tin monoxide (SnO) (space group Pmn2₁), at 600 K
functional: r²SCAN+rVV10
50% thermal conductivity accumulation frequency at 100 nm grain size: 49 cm^-1
90% thermal conductivity accumulation frequency at 100 nm grain size: 121 cm^-1

Lu₂FeGa₈ (space group P4/mmm)
functional: r2SCAN
mean atomic volume: 17.2 Å3/atom

CaAu₂Sb (space group Pmmm)
functional: r2SCAN
small-sphere absorption in water over the 400–700 nm range: 18 μm²/μm³
small-sphere absorption in water over the 700–1350 nm range: 7.4 μm²/μm³

VIr2Pt (space group Ama2)
functional: r2SCAN
small-sphere absorption in water over the 400–700 nm range: 5.8 μm²/μm³
small-sphere absorption in water over the 700–1350 nm range: 2.7 μm²/μm³

V3O6(AsO4) (space group P-4m2)
functional: r²SCAN+U
mass density: 3.60 g/cm³
energy relative to the most stable decomposition products: 19 meV/atom

HfSnS₃ (space group Pnma), V_Hf, in the growth that favours it most
functional: r²SCAN+rVV10 with HSE06 band edges
remark: further charges may be stable
defect formation energy at the valence band maximum (q = +2): 3.26 eV
defect formation energy at the valence band maximum (q = +1): 3.38 eV
defect formation energy at the valence band maximum (q = 0): 3.12 eV
defect formation energy at the valence band maximum (q = -1): 3.95 eV
defect formation energy at the valence band maximum (q = -2): 4.10 eV
defect formation energy at the valence band maximum (q = -3): 5.01 eV

ordered Sn₀.₅Ge₀.₅Se (space group R3m)
functional: HSE06
calculated bandgap: 0.25 eV

Ba2CaMg9 (space group R-3m)
functional: r2SCAN
bare conduction-electron plasma energy Ep: 3.62 eV
lowest principal unscreened plasma frequency: 3.40 eV
energy of the lowest-lying plasmon: 9.31 eV
−ε1/ε2 at 633 nm: 0.82
opaque-surface solar absorptance α_sol: 27 %
luminous transmittance of a 10 nm thick film: 33 %

scandium(III) selenide (Sc₂Se₃) (space group C2/m), As_Se, site 8j at 0.25 0.34 0.76
functional: HSE06
remark: further charges may be stable
(3+/2+) level relative to the valence band maximum: 0.11 eV
(3+/2+) level's depth below the conduction band minimum: 1.29 eV
(2+/0) level relative to the valence band maximum: 0.15 eV
(2+/0) level's depth below the conduction band minimum: 1.25 eV
(0/1-) level relative to the valence band maximum: 0.43 eV
(0/1-) level's depth below the conduction band minimum: 0.97 eV

HfMnNiAl5 (space group I4mm)
functional: r²SCAN + spin-orbit coupling
orbital moment μL of Ni for spins parallel to the c axis: 0.010 μB
nickel orbital moment m_orb for S ∥ a: 0.017 μB

Y₂Cu₄GaSi₃ (space group P4̄m2)
functional: r2SCAN
wavelength at the reflectance minimum: 740 nm
reflectivity at the bottom of the spectral dip: 46 %

protactinium tetrabromide (PaBr₄) (space group I4₁/amd)
functional: r²SCAN+rVV10
effective mass of electrons: 14.00 mₑ

Sr₃Ag₆Sb₅ (space group Pmmn)
functional: r²SCAN+rVV10
density of states at the Fermi energy: 0.30 per eV per atom

La5AlSe4 (space group I4/m)
functional: r²SCAN+rVV10
average Bader volume of La: 24.3 Å³
average Bader volume of Al: 36.6 Å³
average Bader volume of Se: 33.3 Å³

CaPbLa₂O₆ (space group R3)
functional: r2SCAN
average Bader volume of Ca: 11.4 Å³
average Bader volume of Pb: 14.0 Å³
average Bader volume of La: 19.6 Å³
average Bader volume of O: 15.1 Å³

InSeO3F (space group P21/m)
functional: r²SCAN+D3(BJ)-ATM
total (electronic + ionic) dielectric constant: 7.9